First-principles data

When alpha-quartz GeO₂ in P3₁21, No. 152 is calculated with PBEsol, the cell volume V (9 atoms) is 122.8 Å³.
We ran r2SCAN+D3(BJ) on rhombohedral C₄Cl₃CoO₄Ge in R3, No. 146 and found that its cell volume V (hexagonal axes) is 744.1 Å³ and its number of formula units Z is 3.